formula, method, remark, result
Zn3Mo2O9(001) (P21/m)/CdSe(11-20) (P63mc) heterojunction, r2SCAN+rVV10 with HSE06 band edges, -, band offset VBM(Zn3Mo2O9) − VBM(CdSe) -1.32 eV; band offset CBM(Zn3Mo2O9) − CBM(CdSe) 1.63 eV
SnNb2O6(100) (C2/c)/SnO2(101) (P42/mnm) heterojunction, r2SCAN+rVV10 with HSE06 band edges, -, band offset VBM(SnNb2O6) − VBM(SnO2) 3.09 eV; band offset CBM(SnNb2O6) − CBM(SnO2) 2.72 eV
Ag2GeO3(001) (P212121)/Ca4Sb2O(001) (I4/mmm) heterojunction, r2SCAN+rVV10 with HSE06 band edges, -, band offset VBM(Ag2GeO3) − VBM(Ca4Sb2O) -1.32 eV; band offset CBM(Ag2GeO3) − CBM(Ca4Sb2O) -1.45 eV
CsGeI3(11-20) (R3m)/BaZnF4(010) (Cmc21) heterojunction, r2SCAN+rVV10 with HSE06 band edges, -, band offset VBM(CsGeI3) − VBM(BaZnF4) 3.79 eV; band offset CBM(CsGeI3) − CBM(BaZnF4) -2.30 eV
MoS2(0001) (P63/mmc)/PbF2(111) (Fm-3m) heterojunction, r2SCAN+rVV10 with HSE06 band edges, -, band offset VBM(MoS2) − VBM(PbF2) 1.78 eV; band offset CBM(MoS2) − CBM(PbF2) -2.20 eV
Li2Se(110) (Fm-3m)/BaSnO3(110) (Pm-3m) heterojunction, r2SCAN+rVV10 with HSE06 band edges, -, band offset VBM(Li2Se) − VBM(BaSnO3) 2.64 eV; band offset CBM(Li2Se) − CBM(BaSnO3) 3.73 eV
TeO2(110) (P41212)/Mg2Ge(111) (Fm-3m) heterojunction, r2SCAN+rVV10 with HSE06 band edges, -, band offset VBM(TeO2) − VBM(Mg2Ge) -2.25 eV; band offset CBM(TeO2) − CBM(Mg2Ge) 1.45 eV
Si3N4(10-10) (P31c)/YCrO3(001) (Pnma) heterojunction, r2SCAN+rVV10 with HSE06 band edges, -, band offset VBM(Si3N4) − VBM(YCrO3) 1.14 eV; band offset CBM(Si3N4) − CBM(YCrO3) 2.85 eV
CuPN2(110) (I-42d)/MoS2(0001) (P63/mmc) heterojunction, r2SCAN+rVV10 with HSE06 band edges, -, band offset VBM(CuPN2) − VBM(MoS2) -0.117 eV; band offset CBM(CuPN2) − CBM(MoS2) 1.73 eV
Mg2Ge(111) (Fm-3m)/CuPN2(100) (I-42d) heterojunction, r2SCAN+rVV10 with HSE06 band edges, -, band offset VBM(Mg2Ge) − VBM(CuPN2) 1.17 eV; band offset CBM(Mg2Ge) − CBM(CuPN2) -1.70 eV
AgInS2(103) (I-42d)/AgGaS2(103) (I-42d) heterojunction, r2SCAN+rVV10 with HSE06 band edges, not checked against measurements, band offset VBM(AgInS2) − VBM(AgGaS2) 0.05 eV; band offset CBM(AgInS2) − CBM(AgGaS2) -0.77 eV
AgInTe2(110) (I-42d)/InGaSb2(100) (P-4m2) [zincblende (110)] heterojunction, r2SCAN+rVV10 with dielectric-dependent hybrid r2SCAN band edges, not checked against measurements, band offset VBM(AgInTe2) − VBM(InGaSb2) -0.61 eV; band offset CBM(AgInTe2) − CBM(InGaSb2) 0.26 eV
I-42d MgGeAs2(100) on I41/amd NbBO4(100), r2SCAN+rVV10 with HSE06 band edges, -, band offset VBM(MgGeAs2) − VBM(NbBO4) 3.13 eV; band offset CBM(MgGeAs2) − CBM(NbBO4) 0.34 eV
"Bi4Ge3O12(100) (I-43d)/XeIF7(110) (I4/m) heterojunction, lattice match 2", r2SCAN+rVV10 with HSE06 band edges, -, band offset VBM(Bi4Ge3O12) − VBM(XeIF7) 2.46 eV; band offset CBM(Bi4Ge3O12) − CBM(XeIF7) 2.35 eV
R-3m CdCN2(01-12) on R-3 CaSnF6(01-12), r2SCAN+rVV10 with HSE06 band edges, -, band offset VBM(CdCN2) − VBM(CaSnF6) 5.12 eV; band offset CBM(CdCN2) − CBM(CaSnF6) 0.74 eV
CrN(100) (Fm-3m)/ZnSiAs2(101) (I-42d) heterojunction, r2SCAN+rVV10 with HSE06 band edges, -, band offset VBM(CrN) − VBM(ZnSiAs2) -0.247 eV; band offset CBM(CrN) − CBM(ZnSiAs2) -0.322 eV
ZnSe(110) (F-43m)/SrGd2O4(001) (Pnma) heterojunction, r2SCAN+rVV10 with HSE06 band edges, 4f levels left out, band offset VBM(ZnSe) − VBM(SrGd2O4) 1.06 eV; band offset CBM(ZnSe) − CBM(SrGd2O4) -1.68 eV
ZnS(110) (F-43m)/CuAlS2(110) (I-42d) heterojunction, r2SCAN+rVV10 with HSE06 band edges, -, band offset VBM(ZnS) − VBM(CuAlS2) -0.645 eV; band offset CBM(ZnS) − CBM(CuAlS2) -0.377 eV
Bi2SiO5(100) (Cmc21)/ZrO2(100) (P42/nmc) heterojunction, r2SCAN+rVV10 with HSE06 band edges, -, band offset VBM(Bi2SiO5) − VBM(ZrO2) 0.955 eV; band offset CBM(Bi2SiO5) − CBM(ZrO2) -1.00 eV
"KNiF3(100) (Pm-3m)/Si(110) (Fd-3m) heterojunction, lattice match 3", r2SCAN+rVV10 with HSE06 band edges, -, band offset VBM(KNiF3) − VBM(Si) -2.41 eV; band offset CBM(KNiF3) − CBM(Si) 2.72 eV
BaF2(110) (Fm-3m)/Sr3BiN(110) (Pm-3m) heterojunction, r2SCAN+rVV10 with HSE06 band edges, -, band offset VBM(BaF2) − VBM(Sr3BiN) -7.05 eV; band offset CBM(BaF2) − CBM(Sr3BiN) 1.06 eV
"AlInAs2(112) (P-4m2) [zincblende (110)]/InGaP2(112) (P-4m2) [zincblende (110)] heterojunction, lattice match 2", r2SCAN+rVV10 with HSE06 band edges, not checked against measurements, band offset VBM(AlInAs2) − VBM(InGaP2) 0.27 eV; band offset CBM(AlInAs2) − CBM(InGaP2) -0.11 eV
CuScO2(10-10) (P63/mmc)/InGaN2(010) (Pmc21) [wurtzite (10-10)] heterojunction, r2SCAN+rVV10 with HSE06 band edges, -, band offset VBM(CuScO2) − VBM(InGaN2) 0.184 eV; band offset CBM(CuScO2) − CBM(InGaN2) 2.24 eV
"ZnSnP2(110) (I-42d)/InGaAs2(112) (P-4m2) [zincblende (110)] heterojunction, lattice match 2", r2SCAN+rVV10 with HSE06 band edges, not checked against measurements, band offset VBM(ZnSnP2) − VBM(InGaAs2) -0.45 eV; band offset CBM(ZnSnP2) − CBM(InGaAs2) 0.71 eV
Ia-3d Y3Al5O12(110) on F-43m InAs(110), r2SCAN+rVV10 with HSE06 band edges, -, band offset VBM(Y3Al5O12) − VBM(InAs) -3.12 eV; band offset CBM(Y3Al5O12) − CBM(InAs) 2.83 eV
HgCdTe2(100) (P-4m2) [zincblende (110)]/MgAl2O4(110) (Fd-3m) heterojunction, r2SCAN+rVV10 with HSE06 band edges, -, band offset VBM(HgCdTe2) − VBM(MgAl2O4) 3.03 eV; band offset CBM(HgCdTe2) − CBM(MgAl2O4) -3.80 eV
P42/mnm SnO2(100) on Fm-3m BaO(100), r2SCAN+rVV10 with HSE06 band edges, -, band offset VBM(SnO2) − VBM(BaO) -2.72 eV; band offset CBM(SnO2) − CBM(BaO) -3.09 eV
SrY2O4(001) (Pnma)/Ge3N4(10-10) (P31c) heterojunction, r2SCAN+rVV10 with HSE06 band edges, -, band offset VBM(SrY2O4) − VBM(Ge3N4) -1.34 eV; band offset CBM(SrY2O4) − CBM(Ge3N4) 0.137 eV
P-3m1 CaZn2As2(0001) on P63/mmc Sc2O2S(0001), r2SCAN+rVV10 with HSE06 band edges, -, band offset VBM(CaZn2As2) − VBM(Sc2O2S) 2.29 eV; band offset CBM(CaZn2As2) − CBM(Sc2O2S) 0.26 eV
"F-43m AlSb(110) on F-43m CdSe(110), fit 2", r2SCAN+rVV10 with dielectric-dependent hybrid r2SCAN band edges, this method missed its lab check, band offset VBM(AlSb) − VBM(CdSe) 1.30 eV; band offset CBM(AlSb) − CBM(CdSe) 1.23 eV
AlInP2(100) (P-4m2) [zincblende (110)]/YSF(10-10) (P63/mmc) heterojunction, r2SCAN+rVV10 with HSE06 band edges, -, band offset VBM(AlInP2) − VBM(YSF) 0.922 eV; band offset CBM(AlInP2) − CBM(YSF) -0.425 eV
Cmce Bi2TeO6(010) on I-4 ZnAl2Se4(100), r2SCAN+rVV10 with HSE06 band edges, -, band offset VBM(Bi2TeO6) − VBM(ZnAl2Se4) -0.949 eV; band offset CBM(Bi2TeO6) − CBM(ZnAl2Se4) -1.21 eV